Crystal, Symmetry, Functional, Result
Ag4Zn8Al, "Pmm2, no. 25", r²SCAN, unscreened intraband plasma energy 6.70 eV; lowest principal unscreened plasma frequency 5.67 eV; lowest plasmon energy 11.33 eV; localised surface plasmon Q factor (−ε1/ε2) for 633 nm light 0.70; opaque-surface solar absorptance α_sol 23 %; visible light transmittance of a 10 nm film 20 %
CaY3Ag4, P4/mmm, r²SCAN, unscreened intraband plasma energy 4.90 eV; lowest plasmon energy 11.24 eV; localised surface plasmon Q factor (−ε1/ε2) for 633 nm light 0.69; opaque-surface solar absorptance α_sol 36 %; visible light transmittance of a 10 nm film 53 %; spectral extent of optical hyperbolicity 0.00 eV
La6C2NCl3, "C2/m, no. 12", r²SCAN, unscreened intraband plasma energy 3.27 eV; lowest principal unscreened plasma frequency 1.25 eV; lowest plasmon energy 11.44 eV; opaque-surface solar absorptance α_sol 59 %; visible light transmittance of a 10 nm film 70 %; spectral extent of optical hyperbolicity 0.55 eV
Mg4Ir, I4/m, r²SCAN, unscreened intraband plasma energy 4.88 eV; lowest principal unscreened plasma frequency 4.70 eV; lowest plasmon energy 14.18 eV; opaque-surface solar absorptance α_sol 40 %; visible light transmittance of a 10 nm film 23 %; spectral extent of optical hyperbolicity 0.00 eV
Hf5Pd9P7, "Amm2, no. 38", r²SCAN, unscreened intraband plasma energy 1.52 eV; lowest principal unscreened plasma frequency 1.03 eV; lowest plasmon energy 19.53 eV; opaque-surface solar absorptance α_sol 50 %; visible light transmittance of a 10 nm film 27 %; spectral extent of optical hyperbolicity 0.00 eV
Ba3Pt2Sb4, "C2/m, no. 12", r²SCAN+rVV10, unscreened intraband plasma energy 1.87 eV; lowest principal unscreened plasma frequency 1.29 eV; lowest plasmon energy 11.45 eV; opaque-surface solar absorptance α_sol 57 %; visible light transmittance of a 10 nm film 33 %; spectral extent of optical hyperbolicity 0.00 eV
ScAuGa2, "P4/mmm, no. 123", r²SCAN, unscreened intraband plasma energy 6.53 eV; lowest principal unscreened plasma frequency 6.09 eV; lowest plasmon energy 14.02 eV; localised surface plasmon Q factor (−ε1/ε2) for 633 nm light 0.15; opaque-surface solar absorptance α_sol 35 %; visible light transmittance of a 10 nm film 19 %
TiTaNbMo, "Imm2, no. 44", r²SCAN, unscreened intraband plasma energy 5.39 eV; lowest principal unscreened plasma frequency 4.29 eV; lowest plasmon energy 14.18 eV; localised surface plasmon Q factor (−ε1/ε2) for 633 nm light 0.18; opaque-surface solar absorptance α_sol 35 %; visible light transmittance of a 10 nm film 22 %